DFT (PBE) predicts that GeSnO4 in Cmmm has a cell volume of 133.2 Å³ and a number of formula units Z of 2. r2SCAN+rVV10 predicts that F6IrNa2 in P-31m, no. 162 has a volume of the conventional unit cell of 116.4 Å³ and a number of atoms in the cell of 9.